Computed values

Li2TeO3 in C2/c
functional: r²SCAN+rVV10
square root of the a-axis mean-square displacement of O at 298 K: 0.107 angstrom
rms displacement of O along the b axis at 298 K: 0.095 angstrom
O c-axis RMS displacement at 298 K: 0.129 angstrom

trigonal Ti4Ni15O24 in P-3m1, no. 164
functional: r²SCAN+U
Ni c-axis RMS displacement at 298 K: 0.063 angstrom
root-mean-square displacement of nickel perpendicular to the c axis at 298 K: 0.062 angstrom
Ti c-axis RMS displacement at 298 K: 0.060 angstrom
root-mean-square displacement of titanium perpendicular to the c axis at 298 K: 0.059 angstrom
O c-axis RMS displacement at 298 K: 0.072 angstrom
root-mean-square displacement of oxygen perpendicular to the c axis at 298 K: 0.071 angstrom

monoclinic PdPrKO3 in C2/m, no. 12
functional: DFT-r2SCAN
square root of the a-axis mean-square displacement of Pd at 298 K: 0.063 angstrom
rms displacement of Pd along the b axis at 298 K: 0.056 angstrom
Pd c-axis RMS displacement at 298 K: 0.084 angstrom
square root of the a-axis mean-square displacement of O at 298 K: 0.084 angstrom
rms displacement of O along the b axis at 298 K: 0.080 angstrom
O c-axis RMS displacement at 298 K: 0.109 angstrom

monoclinic La2P4O13 (lanthanum tetraphosphate) in C2/c, no. 15
functional: DFT-r2SCAN
square root of the a-axis mean-square displacement of O at 298 K: 0.110 angstrom
rms displacement of O along the b axis at 298 K: 0.109 angstrom
O c-axis RMS displacement at 298 K: 0.108 angstrom

orthorhombic MgCrO4 (magnesium chromate) in Cmcm, no. 63
functional: DFT-r2SCAN
square root of the a-axis mean-square displacement of O at 298 K: 0.091 angstrom
rms displacement of O along the b axis at 298 K: 0.095 angstrom
O c-axis RMS displacement at 298 K: 0.096 angstrom

SnB2O3F2 in P31m
functional: r²SCAN+rVV10
Sn c-axis RMS displacement at 298 K: 0.083 angstrom
root-mean-square displacement of tin perpendicular to the c axis at 298 K: 0.084 angstrom
B c-axis RMS displacement at 298 K: 0.081 angstrom
root-mean-square displacement of boron perpendicular to the c axis at 298 K: 0.066 angstrom
O c-axis RMS displacement at 298 K: 0.095 angstrom
root-mean-square displacement of oxygen perpendicular to the c axis at 298 K: 0.068 angstrom

monoclinic PuNa5O6 in C2/m, no. 12
functional: DFT-r2SCAN
square root of the a-axis mean-square displacement of O at 298 K: 0.091 angstrom
rms displacement of O along the b axis at 298 K: 0.089 angstrom
O c-axis RMS displacement at 298 K: 0.093 angstrom

orthorhombic Nb7B4C4 in Immm, no. 71
functional: DFT-r2SCAN
square root of the a-axis mean-square displacement of C at 298 K: 0.058 angstrom
rms displacement of C along the b axis at 298 K: 0.058 angstrom
C c-axis RMS displacement at 298 K: 0.057 angstrom